Simulation summary

| Compound | Symmetry | Method | Remark | Result |
|---|---|---|---|---|
| Bi2Fe2O5 | P-3 | r2SCAN+U+rVV10 | - | cell volume 733.9 Å³; number of formula units Z 6 |
| CaCl2-type CaBr2 | Pnnm | r2SCAN+rVV10 | - | cell volume 192.6 Å³; number of atoms in the cell 6; volume per atom 32.10 Å³ |
| CaAl2ZrO6 | P4/mmm, tetragonal | GGA-PBEsol | - | cell volume (10 atoms) 96.70 Å³ |
| Pb3Zn2S5 | R3m, rhombohedral | rVV10 | - | cell volume (hexagonal axes) 757.9 Å³; number of atoms in the cell 30; volume per atom 25.26 Å³ |
| TlIn3O4(OH)4 | P-1 | HSE06+D3 | - | cell volume 159.4 Å³; number of atoms in the cell 16 |
| Cr6ZnSi | P4/mmm, tetragonal | GGA-PBEsol | doubtful | cell volume (8 atoms) 94.26 Å³ |
| LiPd5PtCd | P4/mmm, tetragonal | PET-OMat-S (machine-learned potential) | - | cell volume (Z = 1) 124.1 Å³ |
| Hf2ZrCN | R3m, rhombohedral | r2SCAN meta-GGA | - | cell volume (hexagonal axes, Z = 3) 220.7 Å³; volume per atom 14.72 Å³ |
| MoRu7 | Fmm2 | TM | - | cell volume (Z = 4) 439.9 Å³ |
| In3GaP4 | P-43m | r2SCAN meta-GGA | - | cell volume 194.4 Å³; number of formula units Z 1 |
| Ba2Si5N8 | Pmn2_1, orthorhombic | r2SCAN meta-GGA | - | cell volume 378.3 Å³; number of formula units Z 2 |
| CaAg2GeS4 | I222, orthorhombic | DFT-LDA | - | cell volume (16 atoms) 322.5 Å³; volume per atom 20.15 Å³ |
| NbWCo | Fddd, orthorhombic | r2SCAN meta-GGA | - | cell volume 702.2 Å³; number of formula units Z 16; volume per atom 14.63 Å³ |
| LuBiCl6 | Amm2, orthorhombic | r2SCAN+rVV10 | - | cell volume (Z = 2) 382.4 Å³ |
| Zr2S3Se | P3m1 | DFT-LDA | - | cell volume 131.2 Å³; number of atoms in the cell 6 |
| Ga3NP2 | P3m1, trigonal | revPBE | - | cell volume 110.7 Å³; number of formula units Z 1 |